Calculated properties

NbZn3Al3 (R-3m) by r2SCAN meta-GGA => distance to the convex hull 74 meV atom⁻¹, cohesive energy 3.29 eV atom⁻¹, density of states at the Fermi energy 0.22 per eV per atom, unrenormalized Sommerfeld coefficient γ$_{0}$ 3.57 mJ/(mol K²), density 5.20 g/cm³
Y$_{2}$RhPdGa$_{4}$ (Amm2, orthorhombic) by r2SCAN meta-GGA => distance to the convex hull 14 meV atom⁻¹, cohesive energy 4.49 eV atom⁻¹, density of states at the Fermi energy 0.51 per eV per atom, unrenormalized Sommerfeld coefficient γ$_{0}$ 9.68 mJ/(mol K²), density 7.59 g/cm³
LaPtO$_{3}$ (P2$_{1}$/m, monoclinic) by r2SCAN meta-GGA => distance to the convex hull 102 meV atom⁻¹, cohesive energy 5.76 eV atom⁻¹, density of states at the Fermi energy 0.23 per eV per atom, unrenormalized Sommerfeld coefficient γ$_{0}$ 2.75 mJ/(mol K²), density 8.74 g/cm³, spin-orbit-corrected formation energy per atom -2.146 eV atom⁻¹
V$_{5}$RuSi$_{2}$ (P$\bar{4}$m2, tetragonal) by r2SCAN meta-GGA => distance to the convex hull 0.0 meV atom⁻¹, cohesive energy 5.51 eV atom⁻¹, density of states at the Fermi energy 0.48 per eV per atom, unrenormalized Sommerfeld coefficient γ$_{0}$ 9.12 mJ/(mol K²), density 6.74 g/cm³
Ti2Rh5Ga (Pbam) by r2SCAN meta-GGA => distance to the convex hull 0.0 meV atom⁻¹, cohesive energy 5.77 eV atom⁻¹, density of states at the Fermi energy 0.56 per eV per atom, unrenormalized Sommerfeld coefficient γ$_{0}$ 10.56 mJ/(mol K²), density 10.11 g/cm³
La$_{5}$Sn$_{3}$O (P6$_{3}$/mcm, hexagonal) by r2SCAN meta-GGA => distance to the convex hull 42 meV atom⁻¹, cohesive energy 4.98 eV atom⁻¹, density of states at the Fermi energy 0.47 per eV per atom, unrenormalized Sommerfeld coefficient γ$_{0}$ 9.99 mJ/(mol K²), density 6.72 g/cm³, spin-orbit-corrected formation energy per atom -1.394 eV atom⁻¹
Ta$_{8}$VGa$_{2}$ (C2/m, monoclinic) by r2SCAN meta-GGA => distance to the convex hull 102 meV atom⁻¹, cohesive energy 6.82 eV atom⁻¹, density of states at the Fermi energy 0.80 per eV per atom, unrenormalized Sommerfeld coefficient γ$_{0}$ 20.7 mJ/(mol K²), density 14.47 g/cm³, spin-orbit-corrected formation energy per atom -0.092 eV atom⁻¹
Ta$_{2}$Nb$_{4}$Mo (P$\bar{1}$, triclinic) by r2SCAN meta-GGA => distance to the convex hull 37 meV atom⁻¹, cohesive energy 6.78 eV atom⁻¹, density of states at the Fermi energy 1.16 per eV per atom, unrenormalized Sommerfeld coefficient γ$_{0}$ 19.11 mJ/(mol K²), density 11.16 g/cm³, spin-orbit-corrected formation energy per atom -0.032 eV atom⁻¹
La$_{2}$Ni$_{3}$PdP$_{4}$ (P$\bar{4}$m2, tetragonal) by r2SCAN meta-GGA => distance to the convex hull 20 meV atom⁻¹, cohesive energy 5.01 eV atom⁻¹, density of states at the Fermi energy 0.37 per eV per atom, unrenormalized Sommerfeld coefficient γ$_{0}$ 8.8 mJ/(mol K²), density 7.08 g/cm³
TlCu$_{2}$OsCl$_{8}$ (P$\bar{1}$, triclinic) by r²SCAN+rVV10 => distance to the convex hull 48 meV atom⁻¹, cohesive energy 3.28 eV atom⁻¹, density of states at the Fermi energy 0.18 per eV per atom, unrenormalized Sommerfeld coefficient γ$_{0}$ 5.0 mJ/(mol K²), density 4.61 g/cm³, spin-orbit-corrected formation energy per atom -0.790 eV atom⁻¹
ScNb3Sn2C2 (P3m1) by r2SCAN meta-GGA => distance to the convex hull 15 meV atom⁻¹, cohesive energy 6.22 eV atom⁻¹, density of states at the Fermi energy 0.40 per eV per atom, unrenormalized Sommerfeld coefficient γ$_{0}$ 7.60 mJ/(mol K²), density 7.47 g/cm³, spin-orbit-corrected formation energy per atom -0.583 eV atom⁻¹
Ti$_{5}$MnSn$_{3}$ (P6$_{3}$/mcm, hexagonal) by r2SCAN meta-GGA => distance to the convex hull 16 meV atom⁻¹, cohesive energy 4.38 eV atom⁻¹, density of states at the Fermi energy 0.82 per eV per atom, unrenormalized Sommerfeld coefficient γ$_{0}$ 17.37 mJ/(mol K²), density 6.72 g/cm³, spin-orbit-corrected formation energy per atom -0.335 eV atom⁻¹